Computed values

MgZnSe₂ (Cm, no. 8), Se-on-Zn antisite defect, Wyckoff site 2a, x = 0.75, y = 0, z = 0.25
functional: r²SCAN+rVV10 with HSE06 band edges
remark: further charges may be stable
zero phonon line (hole capture at charge -2): 1.95 eV
relaxation energy (hole capture at charge -2): 0.43 eV
mean phonon energy (hole capture at charge -2): 23 meV
lower bound on the Huang Rhys factor (hole capture at charge -2): 18.3
classical barrier to nonradiative capture (hole capture at charge -2): 1.34 eV
emission peak if radiative (hole capture at charge -2): 1.52 eV

ScI₃ (R3̄, no. 148), I vacancy
functional: r²SCAN+rVV10 with HSE06 band edges
zero phonon line (hole capture at charge 0): 2.29 eV
relaxation energy (hole capture at charge 0): 0.40 eV
mean phonon energy (hole capture at charge 0): 23 meV
lower bound on the Huang Rhys factor (hole capture at charge 0): 17.0
classical barrier to nonradiative capture (hole capture at charge 0): 2.27 eV
emission peak if radiative (hole capture at charge 0): 1.90 eV

anti-K2NiF4-type Ba₄Sb₂O, O vacancy
functional: r²SCAN+rVV10 with HSE06 band edges
remark: further charges may be stable; The perfect crystal gains by a distortion that a defect or a carrier set off in another calculation, so it is probably unstable at 0 K, and these numbers are for the undistorted form
zero phonon line (electron capture at charge +2): 0.95 eV
relaxation energy (electron capture at charge +2): 0.34 eV
mean phonon energy (electron capture at charge +2): 15 meV
lower bound on the Huang Rhys factor (electron capture at charge +2): 21.8
classical barrier to nonradiative capture (electron capture at charge +2): 0.28 eV
emission peak if radiative (electron capture at charge +2): 0.62 eV

CsCuS4 (P212121), interstitial H
functional: r²SCAN+rVV10 with HSE06 band edges
zero phonon line (electron capture at charge 0): 1.62 eV
relaxation energy (electron capture at charge 0): 0.25 eV
mean phonon energy (electron capture at charge 0): 30 meV
lower bound on the Huang Rhys factor (electron capture at charge 0): 8.3
classical barrier to nonradiative capture (electron capture at charge 0): 1.89 eV
emission peak if radiative (electron capture at charge 0): 1.37 eV